Sr6P2NCl3 in C2/m, no. 12 by r2SCAN+rVV10 -> hole mass (along b) 2.5 m_e, hole mass (at 4° from a) 2.8 m_e, hole mass (at 4° from the normal to the ab plane) 38 m_e
Cr2O5 in P2_12_12_1, no. 19 by r2SCAN+U -> volume 13.8 Å³/atom
LaFCl2 in R3m, no. 160, +1.5% strain applied along the [1-100] axis by HSE06+BSE (remark: doubtful) -> binding energy of the lowest direct exciton 1.419 eV, energy of the lowest bright exciton 4.710 eV, refractive index at 589 nm with excitons 1.873
SrRuSi in P4/nmm, no. 129, ruthenium-99 Mössbauer spectra by r2SCAN meta-GGA -> isomer shift against Ru metal (Ru) -0.34 mm/s, quadrupole coupling (Ru) 0.76 mm/s, field gradient Vzz (Ru) 9.82 ×10²¹ V/m², field gradient's asymmetry (Ru) 0.00
P-6m2 MoP(10-11) on P212121 Ag2SiO3(011) by r2SCAN+rVV10 with HSE06 band edges (remark: this method failed a lab check: a barrier's change between two metals on one substrate) -> electron barrier 0.255 eV, hole barrier 1.76 eV
Ba4GaSb4 in P4_2/nmc, no. 137 by r2SCAN+rVV10 -> absorption of a small sphere in water (400 to 700 nm) 12 μm²/μm³, absorption of a small sphere in water (700 to 1350 nm) 4.7 μm²/μm³
zinc-blende AlSb (110) covered by fcc Ni (110) by r2SCAN+rVV10 (remark: this method failed a lab check: work of separation) -> work of separation 3.06 J/m²
HfTiZnIn in P4mm, no. 99 by r2SCAN meta-GGA -> colour CIELAB (L*) 76, colour CIELAB (a*) 1, colour CIELAB (b*) 2, colour CIELAB (C*) 3
Sr5Ru4O15 in P-3c1, no. 165 by r2SCAN meta-GGA -> Neel temperature 242 K, mean field temperature 379 K, Curie Weiss temperature -399 K, fastest magnon speed 32 km/s
Y2CoTiO6 in P2_1/c, no. 14 by r2SCAN+U -> bulk modulus 184 GPa
wurtzite BeSe in P6_3mc, no. 186, +1.5% shear deformation between [1-100] and [11-20] by DD-r2SCANH -> calculated band gap 4.58 eV; vs experiment: unstrained BeSe (F-43m): band gap = 4.0 eV
CdSbS2Br in C2/m, no. 12, T = 300 K by r2SCAN+rVV10 -> lattice thermal conductivity 1.0 W/(m K), isotopically pure lattice thermal conductivity 1.0 W/(m K), lattice thermal conductivity in 100 nm grains 0.89 W/(m K), lattice thermal diffusivity 0.65 mm²/s, isochoric heat capacity 1.60 MJ/(m³ K), heat capacity weighted anharmonic linewidth percent of frequency 6.3